Computed values

zinc-blende SiGe (space group F-43m), P on Si's site next to Sb on Si's site, an ordered alloy / HSE06 (remark: shallow levels aren't counted) / maximum stable charge 2 e / lowest stable charge state 1 e
c-boron nitride, B-site Be paired with H in an interstitial position (Be_B–H_i) / HSE06 (remark: shallow levels aren't counted) / maximum stable charge 0 e / lowest stable charge state -2 e
argutite (germania), Ge-site Ga paired with Ge-site Ga (Ga_Ge–Ga_Ge) / HSE06 (remark: shallow levels aren't counted) / maximum stable charge 0 e / lowest stable charge state -2 e
aluminum nitride, H in an interstitial position paired with a N interstitial (H_i–N_i) / HSE06 (remark: shallow levels aren't counted) / maximum stable charge 2 e
monoclinic zirconium dioxide, Zr-site Si paired with an O interstitial (Si_Zr–O_i) / HSE06 (remark: the host may rearrange around Si_Zr–O_i(+2); shallow levels aren't counted) / maximum stable charge 2 e
HfZrO4 (space group Pc), Al on Hf's site next to Y on Hf's site, an ordered alloy / HSE06 (remark: the host may rearrange around Al_Hf–Y_Hf(0); shallow levels aren't counted) / maximum stable charge 0 e
gallium phosphide, P-site O paired with a Ga monovacancy (O_P–V_Ga) / HSE06 (remark: shallow levels aren't counted) / maximum stable charge 0 e / lowest stable charge state -2 e
rutile tin dioxide (space group P4_2/mnm, #136), Sn-site In paired with Sn-site Zn (In_Sn–Zn_Sn) / HSE06 (remark: the host may rearrange around In_Sn–Zn_Sn(0); shallow levels aren't counted) / maximum stable charge 0 e
β-silicon nitride, H in an interstitial position paired with O in an interstitial position (H_i–O_i) / HSE06 (remark: shallow levels aren't counted) / maximum stable charge 1 e / lowest stable charge state -3 e
gallium nitride, Ga-site B paired with Ga-site Cd (B_Ga–Cd_Ga) / HSE06 (remark: shallow levels aren't counted) / maximum stable charge 1 e / lowest stable charge state -1 e